Task: estimate the r2SCAN+U result for Na₆Mn₃Si₂O₁₀ (P1).
Answer: magnetization allowing for noncollinear spins 0.04 T and m_net per magnetic atom (spins free to rotate) 0.30 μB

Task: estimate the DFT (r2SCAN) result for Li2PtO3 (C2/m).
Answer: heat of formation -1.50 eV/atom

Task: estimate the r2SCAN+rVV10 result for Ca₃Sn₂S₇ (P6₃).
Answer: NN Sn–S separation 2.36 Å and NN Ca–S separation 2.80 Å

Task: estimate the hybrid DFT (HSE06) result for CuCdScS₃ (Cm) (using the CuCdGaS₃ cell parameters) (remark: without LO-TO splitting).
Answer: highest-frequency Γ mode without LO–TO splitting 408 cm-1

Q: What does HSE06 with spin–orbit coupling give for electrons in NaCdAs (Pnma)?
A: The highest power factor normalised by the relaxation time at 300 K is 0.54 ×10¹⁰ W/(m K² s), the highest power factor normalised by the relaxation time at 600 K is 1.7 ×10¹⁰ W/(m K² s) and the highest power factor normalised by the relaxation time at 900 K is 4.1 ×10¹⁰ W/(m K² s).

Q: What does r2SCAN+rVV10 give for SrAs (P6̄2m)?
A: The calculated direct band gap is 1.10 eV.

Task: estimate the r2SCAN+rVV10 result for Fm-3m Al(111) on Fd-3m ZrMo2(111), fit 3.
Answer: work of separation per unit area 4.10 J m⁻², shortest film–substrate distance 2.69 Å and Φ(Al) − Φ(ZrMo₂) -0.600 eV

Q: What does r2SCAN+U give for K₂Fe(SO₄)F₃ (Pbcn)?
A: The root-mean-square displacement of sulfur atoms along a at 298 K is 0.133 Å, the rms displacement of S along the b axis at 298 K is 0.097 Å, the rms displacement of S along c at 298 K is 0.109 Å, the root-mean-square displacement of oxygen atoms along a at 298 K is 0.163 Å, the rms displacement of O along the b axis at 298 K is 0.138 Å and the rms displacement of O along c at 298 K is 0.138 Å.